Simulation summary

At the DFT (r2SCAN) level, VRbOBr3Cl (P1) shows a conventional cell volume of 200.8 Å³ and a number of atoms in the cell of 7.